Task: estimate the r2SCAN result for Ge2O(BO3)2 (C2, #5).
Answer: net moment 0.00 μB per atom

Task: estimate the r2SCAN+rVV10 result for RbH(100) on a CsF(100) substrate.
Answer: work of separation 0.403 J/m², shortest distance across 2.88 Å and interface dipole 0.532 eV

Task: estimate the r2SCAN+rVV10 result for Hg4CdAs2I4 (P2_1, #4).
Answer: elastic constant (C46) -0.1 GPa

Task: estimate the HSE06 + SOC result for electrons in titanite-type CaAlTaO5.
Answer: Seebeck coefficient at 900 K (doping 1e+18 per cm³) -769 μV/K, Seebeck coefficient at 900 K (doping 1e+19 per cm³) -571 μV/K, Seebeck coefficient at 900 K (doping 1e+20 per cm³) -374 μV/K and Seebeck coefficient at 900 K (doping 1e+21 per cm³) -190 μV/K

Task: estimate the r2SCAN with HSE06 band edges result for an O-on-P substitution (O_P) in GaAlP2 (P-4m2, #115).
Answer: unpaired electrons (charge +1) 0.00, unpaired electrons (charge 0) 1 and unpaired electrons (charge -1) 0.00

Q: What does r2SCAN give for Na2CeWN4 (Pmn2_1, #31)?
A: The field gradient Vzz (Na) is 1.14 ×10²¹ V/m², the field gradient's asymmetry (Na) is 0.95, the quadrupole coupling size (Na) is 2.86 MHz, the highest NQR line (Na) is 1.63 MHz, the field gradient Vzz (Ce) is 7.19 ×10²¹ V/m² and the field gradient's asymmetry (Ce) is 0.49.

Task: estimate the HSE06 result for RbCe(SO4)2·H2O (P2_1/c, #14).
Answer: theoretical least direct gap 4.80 eV

Q: What does HSE06 give for HfZrNi2Si4 (P4mm, #99) (at a pressure of 4 GPa)?
A: The density of states within about 0.2 eV of the Fermi level is 0.407 states/eV per atom.

Task: estimate the r2SCAN result for PdAuZnGa (F-43m).
Answer: states at the Fermi level 0.28 per eV per atom

Q: What does r2SCAN+D3(BJ) give for TaPtSe3Te (P3m1, #156)?
A: The energy of formation is -0.53 eV per atom.

Task: estimate the r2SCAN+rVV10 result for SnGe2Te3 (Immm, #71).
Answer: absorption of a small sphere in water (400 to 700 nm) 6.2 μm²/μm³ and absorption of a small sphere in water (700 to 1350 nm) 1.2 μm²/μm³

Task: estimate the r2SCAN result for L12 Fe3Ga.
Answer: net moment 1.81 μB per atom